Ba$_{2}$BiIrO$_{6}$ (space group #225) | r2SCAN | modulus of the Ir atomic spin moment with SO coupling: 0.76 μ_B | net spin magnetic moment including spin–orbit interaction: 1.75 μB per formula unit
ordered Sc$_{0.5}$In$_{0.5}$N (space group #12) | PBEsol | VRH shear modulus G: 115.0 GPa | Young's modulus (Voigt–Reuss–Hill average): 288.4 GPa | Hill-averaged Poisson ratio: 0.254 | polycrystalline longitudinal elastic wave velocity v$_{l}$: 7.279 km s⁻¹ | S-wave velocity of the polycrystalline material: 4.181 km s⁻¹